Calculated properties

K2Ge(IO3)6 [#148], Ga substitutional on Ge
functional: r2SCAN with HSE06 band edges
ZPL energy for electron capture by the 0 charge state: 3.65 eV
lattice relaxation energy for electron capture by the 0 charge state: 1.53 eV
mean phonon energy Eph for capture of an electron by the 0 charge state: 46 meV
lower bound on the electron–phonon coupling strength (Huang–Rhys S) for electron capture at defect charge 0: 33.4
classical barrier for electron capture by multiphonon emission at a center of charge 0: 0.74 eV
photoluminescence peak energy for radiative recombination of a conduction-band electron with the defect in charge state 0: 2.12 eV

HfCuSn [#186]
functional: r²SCAN
zz component of the Hf electric-field-gradient tensor in its principal axis system: -22.9 ×10²¹ V/m²
quadrupole asymmetry parameter for hafnium: 0.00
Hf quadrupolar coupling magnitude: 1865 MHz
maximum hafnium nuclear quadrupole resonance (NQR) frequency: 400 MHz
zz component of the Cu electric-field-gradient tensor in its principal axis system: -0.54 ×10²¹ V/m²
quadrupole asymmetry parameter for copper: 0.00

BaCo3O6 [C2/m], at 600 K
functional: r2SCAN+U
κL along a: 18 W m-1 K-1
κL,b: 17 W m-1 K-1
lattice part of the thermal conductivity along c: 3.6 W m-1 K-1

Ba3WN3 [P63/m], no spin
functional: r²SCAN
calculated density: 6.16 g/cc
cohesive energy (E_coh): 5.01 eV atom⁻¹
electronic DOS g(EF): 0.145 per eV per atom

SmTeI [Pmmn]
functional: r2SCAN+rVV10
E_form: -1.66 eV atom⁻¹

SrBi4Fe4TiO15 [#8]
functional: r2SCAN+U
distance to the convex hull: 23 meV per atom
calculated density: 7.04 g/cc
DFT+SOC formation energy: -1.826 eV atom⁻¹

Ti2MnRh2NiGa2 [#115]
functional: GGA-PBEsol
E_form: -0.68 eV atom⁻¹

potassium triniobate [#63], at 300 kelvin
functional: r²SCAN
median speed of the phonons responsible for heat conduction along the easiest heat-flow direction: 2.4 km s⁻¹
median phonon scattering time for heat-carrying modes in the direction of best heat conduction: 2.6 ps

MgPd4PtSb [P4/mmm]
functional: r²SCAN
second-order elastic constant C11: 196 GPa
second-order elastic constant C12: 115 GPa
second-order elastic constant C13: 131 GPa
second-order elastic constant C33: 197 GPa
second-order elastic constant C44: 78.5 GPa
second-order elastic constant C66: 67.4 GPa

Ag2Zn3Ga2 [C2/m]
functional: r²SCAN
real permittivity ε′ at 633 nm: -25
imaginary part of the dielectric function at 633 nm: 22

CaZn2AlSi [Imm2]
functional: r2SCAN+D3(BJ)
electronic DOS in a window of about ±0.2 eV centered on the Fermi energy: 0.194 states/eV per atom

Y2CuGe4O12 [#2]
functional: r²SCAN
rate of change of the band gap with pressure: 8.9 meV/GPa
theoretical volumetric deformation potential of the energy gap: -0.83 eV
relative change in magnetic moment per unit volumetric strain, (dM/M)/(dV/V): 0.03
inverse volume compressibility: 93.3 GPa